Simulation summary

Ni3Pt2Al4 (C2/m) / r2SCAN meta-GGA / real part of the dielectric function at 633 nm -4.5 / dielectric loss factor ε″ at 633 nm wavelength 13